DFT results

tetragonal SnNi2SrSb in P4/nmm, #129, 119Sn Mössbauer spectrum by r²SCAN -> isomer shift (IS) at the Sn site relative to CaSnO3 or SnO2 1.76 mm/s, ΔEQ(Sn) 1.08 mm/s, Sn-site Vzz -13.1 ×10²¹ V/m², EFG asymmetry parameter η at the Sn site 0.00
rhombohedral SnAl3Sr2 in R-3m, #166, 119Sn Mössbauer spectrum by r²SCAN -> isomer shift (IS) at the Sn site relative to CaSnO3 or SnO2 1.94 mm/s, ΔEQ(Sn) -1.27 mm/s, Sn-site Vzz 15.3 ×10²¹ V/m², EFG asymmetry parameter η at the Sn site 0.00
rhombohedral SnMg4Ge in R-3m, #166, 119Sn Mössbauer spectrum by r²SCAN -> isomer shift (IS) at the Sn site relative to CaSnO3 or SnO2 1.70 mm/s, ΔEQ(Sn) -0.30 mm/s, Sn-site Vzz 3.58 ×10²¹ V/m², EFG asymmetry parameter η at the Sn site 0.00
hexagonal Sn3GaTi5 in P63/mcm, #193, 119Sn Mössbauer spectrum by r²SCAN -> isomer shift (IS) at the Sn site relative to CaSnO3 or SnO2 1.69 mm/s
orthorhombic SnSr2Si in Amm2, #38, 119Sn Mössbauer spectrum by r²SCAN -> isomer shift (IS) at the Sn site relative to CaSnO3 or SnO2 1.89 mm/s, ΔEQ(Sn) 1.65 mm/s, Sn-site Vzz -18.6 ×10²¹ V/m², EFG asymmetry parameter η at the Sn site 0.67
rhombohedral tin monosulfide in R3m, #160, 119Sn Mössbauer spectrum by r²SCAN+rVV10 -> isomer shift (IS) at the Sn site relative to CaSnO3 or SnO2 3.74 mm/s, ΔEQ(Sn) 0.10 mm/s, Sn-site Vzz -1.27 ×10²¹ V/m², EFG asymmetry parameter η at the Sn site 0.00
trigonal Sn2Mg2CaSr in P-3m1, #164, 119Sn Mössbauer spectrum by r²SCAN -> isomer shift (IS) at the Sn site relative to CaSnO3 or SnO2 1.77 mm/s, ΔEQ(Sn) -0.19 mm/s, Sn-site Vzz 2.27 ×10²¹ V/m², EFG asymmetry parameter η at the Sn site 0.00
monoclinic SnIn2BiTe4 in P2/m, #10, 119Sn Mössbauer spectrum by r²SCAN+rVV10 -> isomer shift (IS) at the Sn site relative to CaSnO3 or SnO2 3.38 mm/s, ΔEQ(Sn) -0.02 mm/s